Simulation summary

At the PBE level, In3Al2PSb4 in R3m shows a cell volume (hexagonal axes) of 964.1 Å³ and a number of atoms in the cell of 30.
At the r²SCAN level, Ba2Pd2SiGe5 in Amm2, #38 shows a cell volume of 428.9 Å³ and a number of formula units Z of 2.
At the HSE06 level, KTlCu2Br4 in I222, #23 shows a cell volume of 523.3 Å³ and a number of atoms in the cell of 16.
According to MACE-MPA-0+D3(BJ) (machine-learned potential), titanium orthosilicate in P-421m, #113 has a cell volume (12 atoms) of 108.6 Å³.
According to OFR2, BAs in R-3m has a cell volume (hexagonal axes) of 167.0 Å³ and a number of formula units Z of 6.
According to r²SCAN, Ca4Rh9Ga5 in R-3m has a cell volume (hexagonal axes) of 931.5 Å³, a number of atoms in the cell of 54 and a volume per atom of 17.25 Å³.
According to r²SCAN, Ag3CuAl8 in C222, #21 has a cell volume (24 atoms) of 398.9 Å³ and a volume per atom of 16.62 Å³.
At the r²SCAN level, Ba2ZrPbO6 in P4/mmm shows a cell volume (10 atoms) of 153.6 Å³.
At the PET-MAD-S 1.6 (machine-learned potential) level, WRhCu2 in P4/mmm, #123 shows a cell volume (4 atoms) of 53.67 Å³.
At the PBEsol level, Hf3Zr2TiC3N3 in P31m shows a cell volume of 139.9 Å³ and a number of atoms in the cell of 12.
According to LDA, NOCl in Pnma has a cell volume of 188.3 Å³ and a number of atoms in the cell of 12.
At the PBEsol level, Cu3In2 in P-3m1, #164 shows a cell volume (Z = 1) of 81.82 Å³ and a volume per atom of 16.36 Å³.